First-principles data

DFT (PBE) predicts that Sc2PBr2Cl (Pmmm) has a cell volume (6 atoms) of 149.4 Å³.
r2SCAN+U predicts that Tl3Cu2AlMo4O16 (I-42d, No. 122) has a cell volume of 1649 Å³ and a number of atoms in the cell of 104.
r2SCAN meta-GGA predicts that Sr16Al24O48Se3I (F-43m) has a cell volume (Z = 4) of 6547 Å³.
HSE06 hybrid DFT predicts that Ru8Si (I4/mmm) has a cell volume of 238.4 Å³ and a number of atoms in the cell of 18.
rVV10 gives C6H6S4 (P2_1, No. 4) a cell volume (Z = 2) of 404.5 Å³.
r2SCAN+U predicts that CoFe4AlO8 (C2/m, No. 12) has a cell volume of 292.6 Å³ and a number of atoms in the cell of 28.
r2SCAN meta-GGA gives rocksalt EuS a cell volume of 202.6 Å³ and a number of formula units Z of 4.
HSEsol predicts that monoclinic CuF2 has a cell volume of 67.62 Å³ and a number of formula units Z of 2.
PET-OMat-S (machine-learned potential) gives chalcopyrite CuInS2 a cell volume of 347.6 Å³ and a number of atoms in the cell of 16.
HSE06 hybrid DFT predicts that Ti8Si5C (I-4, No. 82) has a cell volume (Z = 2) of 406.8 Å³ and a volume per atom of 14.53 Å³.
r2SCAN+rVV10 predicts that TaNBr (Pmmn, No. 59) has a cell volume (Z = 2) of 114.7 Å³.
r2SCAN meta-GGA predicts that Mg2Au6ZnAl (P-1, No. 2) has a cell volume of 169.4 Å³ and a number of formula units Z of 1.
r2SCAN+SOC gives ordered Ti0.5Zr0.5N (P-6m2, No. 187) a cell volume of 43.14 Å³ and a number of atoms in the cell of 4.
DFT (PBEsol) predicts that Hf2ZrGeO8 (Amm2) has a cell volume of 257.9 Å³, a number of atoms in the cell of 24 and a volume per atom of 10.75 Å³.
PET-OMat-S+D3(BJ) (machine-learned potential) predicts that Mg2ZnO3 (C2/c, No. 15) has a cell volume (24 atoms) of 229.1 Å³.
r2SCAN meta-GGA gives CaLaC (C2/m) a cell volume of 377.0 Å³ and a number of atoms in the cell of 12.
r2SCAN meta-GGA predicts that Ca2Hf9P12 (C2/m, No. 12) has a cell volume of 919.5 Å³ and a number of formula units Z of 2.
DFT (PBEsol) predicts that NiAuAg4 (P4/mmm, No. 123) has a cell volume (Z = 1) of 110.5 Å³ and a volume per atom of 18.41 Å³.
r2SCAN meta-GGA predicts that CuIn2WO4 (R3, No. 146) has a cell volume (hexagonal axes, 216 atoms) of 3089 Å³.
r2SCANh predicts that K2Ag2GeS4 (Fddd, No. 70) has a cell volume (Z = 8) of 1799 Å³.
optB88-vdW gives SrCd2As2 (R-3m, No. 166) a cell volume (hexagonal axes, Z = 3) of 414.0 Å³.
DFT (PBE) predicts that TlAlF4 (I-42m, No. 121) has a cell volume of 253.9 Å³ and a number of atoms in the cell of 12.
DFT (PBE) gives Co2PtRh (Cmmm, No. 65) a cell volume (8 atoms) of 105.0 Å³.
r2SCAN meta-GGA gives TlMn(SeO4)2 (C2/m, No. 12) a cell volume of 381.6 Å³, a number of formula units Z of 2 and a volume per atom of 15.90 Å³.
HSE06 hybrid DFT predicts that B4 MgSe has a cell volume (Z = 2) of 105.0 Å³.
SCAN+rVV10 predicts that SbSeBr (P63mc) has a cell volume (6 atoms) of 179.3 Å³.
MACE-MPA-0 (machine-learned potential) predicts that CsPt2S3 (R-3m, No. 166) has a cell volume (hexagonal axes, Z = 6) of 993.3 Å³.
SevenNet-0 (machine-learned potential) predicts that NbAgCuAl (P4mm, No. 99) (remark: doubtful: it relaxed to a cell whose proportions differ from the given one's by over 8%) has a cell volume (Z = 1) of 59.51 Å³.
r2SCAN meta-GGA predicts that Ba2Sr2Hf3Nb4O15 (P4/mmm) has a cell volume (Z = 1) of 356.7 Å³.
DFT (PBEsol) gives Al5InNP3As2 (Pm, No. 6) a cell volume (Z = 1) of 240.6 Å³.
r2SCAN meta-GGA gives YGeNO2 (Imma, No. 74) a cell volume of 215.3 Å³ and a number of formula units Z of 4.
r2SCAN meta-GGA gives Na2NiP (P6_3/mmc, No. 194) a cell volume (8 atoms) of 190.1 Å³.